DFT results

With revPBE, we obtain for wolframite-type MgO4W [P2/c, #13] a conventional cell volume of 139.9 Å³ and a number of formula units Z of 2.

With DFT (r2SCAN), we obtain for Ru3W [Imm2, #44] a unit-cell volume (8 atoms) of 112.6 Å³.

Calculations on AuCu2Ge [Cmmm, #65] with DFT (r2SCAN) yield a volume of the conventional unit cell (Z = 40) of 2501 Å³.

Calculations on K6Si2H5S4F [P21] with HSEsol yield a unit cell volume of 787.3 Å³ and a number of atoms in the cell of 36.

With PET-OMAD-S (machine-learned potential), we obtain for AlAs3In2 [P3m1, #156] a unit cell volume of 316.8 Å³ and a number of atoms in the cell of 12.

Calculations on inverse Heusler AlCoMn2 with DFT (r2SCAN) (remark: doubtful) yield a unit cell volume (16 atoms) of 207.4 Å³ and a volume per atom of 12.96 Å³.

With r2SCAN+D4, we obtain for Li4BiSe2I3 [P3m1] a cell volume of 512.6 Å³ and a number of formula units Z of 2.

Calculations on CdCs2Se2 [Ibam, #72] with r2SCAN+rVV10 yield a unit-cell volume of 758.0 Å³ and a number of atoms in the cell of 20.

With DFT (r2SCAN), we obtain for penroseite (NiSe2) a cell volume of 219.2 Å³, a number of formula units Z of 4 and a volume per atom of 18.27 Å³.

Calculations on Al7GaO48Si16 [P1, #1] with r2SCAN+rVV10 yield a volume of the unit cell of 866.2 Å³ and a number of formula units Z of 1.

Calculations on Hf3Zn [P4/mmm] with DFT (PBEsol) yield a unit-cell volume (4 atoms) of 78.42 Å³.

Calculations on Ca2SSe5Sn4 [Cmmm, #65] with mBEEF yield a volume of the conventional unit cell of 644.0 Å³ and a number of formula units Z of 2.

Calculations on BiZr [P6_3/mmc, #194] with DFT (r2SCAN) yield a cell volume of 214.5 Å³ and a number of atoms in the cell of 8.

Calculations on Sn [Cmcm] with DFT (LDA) yield a unit cell volume (24 atoms) of 853.3 Å³ and a volume per atom of 35.55 Å³.

Calculations on Ca2YAuO6 [Fm-3m] with DFT (r2SCAN) yield a volume of the conventional unit cell of 546.4 Å³ and a number of atoms in the cell of 40.

With BLYP, we obtain for KLi2Sb [R3m] a cell volume V (hexagonal axes, 12 atoms) of 384.8 Å³.

With r2SCAN+rVV10, we obtain for β-SeSn a cell volume V of 211.5 Å³, a number of atoms in the cell of 8 and a volume per atom of 26.44 Å³.

Calculations on ZnPb4Se5 [I-4m2] with PET-OMAD-S (machine-learned potential) yield a unit cell volume (Z = 2) of 686.2 Å³.

Calculations on In3AlP4 [Pmm2] with DFT (PBE) yield a volume of the conventional unit cell (8 atoms) of 199.0 Å³ and a volume per atom of 24.88 Å³.

With PET-OMAD-S (machine-learned potential), we obtain for MoN2Ta [P-3m1, #164] a unit cell volume of 40.85 Å³ and a number of atoms in the cell of 4.

Calculations on Cu2LiS3SeV [Cm, #8] with PET-OMat-S (machine-learned potential) yield a conventional cell volume (16 atoms) of 354.3 Å³ and a volume per atom of 22.14 Å³.

With DFT (r2SCAN), we obtain for NPZr2 [P6_3/mmc, #194] a unit cell volume (Z = 2) of 121.3 Å³.

Calculations on Al6Sb4Te3 [R3, #146] with r2SCAN+rVV10 yield a volume of the conventional unit cell (hexagonal axes) of 1172 Å³ and a number of atoms in the cell of 39.

With DFT (LDA), we obtain for Ge2Mg5Sr [Immm, #71] a volume of the unit cell (Z = 2) of 355.0 Å³.

Calculations on C3H9ClSn [P2_1/m, #11] with PET-OMat-S+D3(BJ) (machine-learned potential) yield a cell volume (28 atoms) of 326.4 Å³ and a volume per atom of 11.66 Å³.

Calculations on CZn3Zr3 [Fd-3m, #227] with DFT (r2SCAN) yield a unit cell volume (112 atoms) of 1808 Å³.

With DFT (r2SCAN), we obtain for Nb4VBe2Si [I4/mcm] a volume of the unit cell (Z = 4) of 463.4 Å³.

Calculations on CdPbTe2 [P3m1, #156] with DFT (LDA) yield a cell volume V (Z = 1) of 152.9 Å³ and a volume per atom of 38.22 Å³.

Calculations on Cd3Sc2Si [Pmc2_1, #26] with DFT (r2SCAN) yield a conventional cell volume (Z = 2) of 248.0 Å³ and a volume per atom of 20.67 Å³.

Calculations on RuAl7 [P2/m] with optB88-vdW yield a conventional cell volume (8 atoms) of 125.3 Å³.

Calculations on Al2GaIn3N6 [P31m, #157] with DFT (PBEsol) yield a conventional cell volume (Z = 1) of 156.8 Å³.

With r2SCAN+rVV10, we obtain for SeTe4Y5 [I4/mmm, #139] a unit cell volume of 559.4 Å³, a number of atoms in the cell of 20 and a volume per atom of 27.97 Å³.